GaAg<sub>2</sub>BO<sub>4</sub> [I-4] by HSE06 → computed E<sub>g</sub> (direct) 2.45 eV, calculated density 6.62 g/cm³, E<sub>hull</sub> (compound itself excluded from the hull) 71 meV/atom
PtTeBr<sub>2</sub> [P-1] by r2SCAN+rVV10 → conduction-band effective mass 0.44 m_0
AgHf<sub>6</sub>As<sub>2</sub> [P-62m] by r²SCAN → interband contribution to ε<sub>2</sub> at 3 eV 14, interband contribution to ε<sub>2</sub> at 5 eV 12
Ruddlesden-Popper Sr3Fe2O6 [I4/mmm], (101) surface, 3.7 Å film by r2SCAN+rVV10 (remark: not the ground state) → E<sub>vac</sub> − E<sub>CBM</sub> 2.77 eV
Al<sub>3</sub>Pt<sub>4</sub>ScCa<sub>2</sub> [P-4m2] by r²SCAN → unscreened Drude plasma energy 3.40 eV, lowest of the three principal unscreened plasma energies 2.01 eV, energy of the lowest-lying plasmon 11.59 eV, −ε′/ε″ (633 nm) 0.66, solar absorptance at zero transmittance 38 %, T<sub>lum</sub> (film thickness 10 nm) 37 %
Bi<sub>2</sub>S<sub>3</sub> [Pnma], Fe<sub>i</sub> by r2SCAN+rVV10, against HSE06's band edges → depth of the donor charge transition level from the CBM 0.13 eV, defect acceptor level above the valence band edge 1.88 eV, distance of the deepest charge transition level from the closer band edge 0.86 eV
C<sub>18</sub>H<sub>7</sub>F<sub>5</sub> [C2/c] by r2SCAN+rVV10 shifted to the HSE06 gap → computed E<sub>onset</sub> − E<sub>g</sub> 0.04 eV, direct-transition absorption onset at α = 10 × 10⁴ cm⁻¹ 2.57 eV, direct absorption coefficient at 589 nm 0.00 per μm, limiting efficiency of a 0.5-micrometre-thick solar cell based on the direct absorption spectrum 10.5 %
Y<sub>2</sub>La<sub>2</sub>Te<sub>7</sub> [C2/m], NM calculation by r2SCAN+rVV10 → computed bandgap energy 0.00 eV